First-principles data

DFT-r2SCAN gives Bi1 Co1 Ti1 (#216) a CBM effective mass of 1.90 mₑ.